Calculated properties

Ba₈Y₄CuW₃O₂₄ [No. 139] was studied in r2SCAN+U, where its electrons per atom (filled shells, W 5d) equals 2.9, its band centre from the valence band top (filled shells, W 5d) equals -5.66 eV, its electrons per atom (filled shells, O 2p) equals 5.0 and its band centre from the valence band top (filled shells, O 2p) equals -3.31 eV.
Within HSE06 with spin–orbit coupling, LiMg₂Tl [No. 225] is found to have a undoped Seebeck coefficient (300 K) of -7 μV/K, a undoped Seebeck coefficient (600 K) of -12 μV/K and a undoped Seebeck coefficient (900 K) of -16 μV/K.
In experiments on KB6 (Pm-3m), a = 4.232 Å. Within HSEsol, potassium hexaboride [No. 221] is found to have a lattice constant a of 4.190 Å.
amorphous titanium lead oxide (Pb/(Ti+Pb) = 0.17) was studied in r2SCAN+rVV10 (remark: a learned potential made the glass), where its harmonic heat capacity (100 K) equals 0.203 J/(g K), its harmonic heat capacity (150 K) equals 0.311 J/(g K), its harmonic heat capacity (200 K) equals 0.395 J/(g K), its harmonic heat capacity (250 K) equals 0.458 J/(g K), its harmonic heat capacity (300 K) equals 0.505 J/(g K) and its harmonic heat capacity (400 K) equals 0.565 J/(g K).
The Tm_Ca defect in orthorhombic antiperovskite Ca₃SiO [No. 62] (site 4c at -0.0 0.25 0.04) was studied in r2SCAN with HSE06 band edges (remark: further charges may be stable; 4f levels left out), where its transition level above valence band (+1/0) equals 0.61 eV and its transition level below conduction band (+1/0) equals 0.00 eV.
ReO3-type tungsten(VI) oxide (+4.5% shear strain between [001] and [110]) was studied in CHGNet 0.3.0 (machine-learned potential), where its lowest optical phonon at the zone centre (negative if imaginary) equals -177.8 cm⁻¹.
La4Ti3O12 [R-3] was studied in Boltzmann equation in r2SCAN, where its share of the lattice thermal conductivity that is tunnelling between modes at 300 K by the Boltzmann equation in r2SCAN equals 23.44 %, its ratio of the best direction's lattice thermal conductivity to the worst's at 300 K by the Boltzmann equation in r2SCAN equals 1.09, its lattice thermal conductivity in its worst direction at 300 K by the Boltzmann equation in r2SCAN equals 2.65 W/(m K), its mean width of the phonons, as a share of their frequency, at 300 K by the Boltzmann equation in r2SCAN equals 3.28 % and its mean lattice thermal conductivity at 300 K by the Boltzmann equation in r2SCAN equals 2.80 W/(m K).
Within r2SCAN meta-GGA, Ba₄SnF₁₀ [No. 87] is found to have an elastic constant (C16) of 0.5 GPa.
Within GGA-PBEsol, BaSrTe₂ (110) [No. 123] (10.2 Å film) is found to have a surface electron affinity of 2.74 eV.
Y₂Co₂Sn [No. 15] was studied in r2SCAN with spin–orbit coupling, where its orbital moments (spins along b, Y) equals -0.001 μB and its orbital moments (spins along b, Co) equals 0.073 μB.
Within r2SCAN+rVV10, P4/nmm PrSF(001) on Pm-3m BaSnO3(100), fit 3 is found to have a work of separation of 0.998 J/m², a shortest distance across of 2.22 Å and an interface dipole of 1.19 eV.
Within r2SCAN+rVV10, P63/mmc LaSeF(0001) on P63/mmc Sc2O2S(0001), fit 2 is found to have a work of separation of 0.450 J/m², a shortest distance across of 2.06 Å and an interface dipole of -0.192 eV.